Simulation summary

According to r2SCAN+rVV10, C9H10BF4NO2 (P-1, #2) has an effective hole mass mh parallel to [101] of 2.3 m₀ and an effective mass of holes at an angle of 19° to [10−1] of 9.7 m₀.
According to r2SCAN, Na3SnSi3O9F (C2/m, #12) has a m* of holes at 9° from the normal to (001) of 5.5 m₀, a hole mass along the b-axis of 6.1 m₀ and a hole mass 9° off the a-axis of 12 m₀.
According to r2SCAN+U, Na6MnF12 (P-1) has a hole eff. mass (2° from c) of 27 m₀.
According to r2SCAN, Li2MgHfO4 (I-4m2, #119) has a m* of holes parallel to the (001) plane of 1.1 m₀.
According to r2SCAN+U, NiPdF5 (P-1, #2) has an effective hole mass mh parallel to [11−1] of 0.28 m₀ and an effective hole mass mh parallel to [1−10] of 31 m₀.
According to r2SCAN, CmWN3 (Ama2, #40) has a c-axis hole effective mass of 3.0 m₀, an a-axis hole effective mass of 4.8 m₀ and a hole mass along the b-axis of 36 m₀.
According to r2SCAN, CaB2O4 (P63, #173) has a m* of holes parallel to the (001) plane of 7.8 m₀ and a c-axis hole effective mass of 6.8 m₀.
At the r2SCAN level, Ra3Si6O12N2 (P-3, #147) shows a m* of holes parallel to the (001) plane of 3.6 m₀ and a c-axis hole effective mass of 1.9 m₀.
At the r2SCAN+rVV10 level, Ga2SbOCl7 (P21/m, #11) shows a hole mass along the b-axis of 2.4 m₀, a hole mass 9° off the a-axis of 2.5 m₀ and a m* of holes at 9° from the normal to (001) of 15 m₀.
At the r2SCAN+rVV10 level, Ba4Te3Br2 (C2/m, #12) shows a hole mass along the b-axis of 0.69 m₀ and an a-axis hole effective mass of 1.4 m₀.
According to r2SCAN+U, SrMoF7 (P21, #4) has a hole mass along the b-axis of 22 m₀ and an out-of-plane hole effective mass (⊥ ab) of 26 m₀.
At the r2SCAN level, Sm3CuSnS7 (P63, #173) shows a m* of holes parallel to the (001) plane of 1.0 m₀ and a c-axis hole effective mass of 2.9 m₀.
According to r2SCAN, SrPtS3 (Pnma, #62) has a hole mass along the b-axis of 0.74 m₀, an a-axis hole effective mass of 1.1 m₀ and a c-axis hole effective mass of 2.4 m₀.
According to r2SCAN+rVV10, C4H8Br2CdN8 (P21/c) has an a-axis hole effective mass of 0.45 m₀ and a hole mass along the b-axis of 43 m₀.
According to r2SCAN, BaVSbO6 (P-31c, #163) has a m* of holes parallel to the (001) plane of 6.3 m₀ and a c-axis hole effective mass of 3.2 m₀.
At the r2SCAN+rVV10 level, TlAcS2 (R-3m) shows a m* of holes parallel to the (001) plane of 0.56 m₀ and a c-axis hole effective mass of 0.31 m₀.
At the r2SCAN+rVV10 level, Na3TlCl6 (C2, #5) shows an effective mass of holes at an angle of 3° to [101] of 1.4 m₀, a hole mass along the b-axis of 5.1 m₀ and an effective mass of holes at an angle of 2° to [10−1] of 8.4 m₀.
At the r2SCAN+rVV10 level, C14H26N4 (P-1, #2) shows a hole effective mass at 17° from the b axis of 5.0 m₀, an effective mass of holes at an angle of 25° to [1−11] of 6.5 m₀ and an effective mass of holes at an angle of 27° to [11−1] of 14 m₀.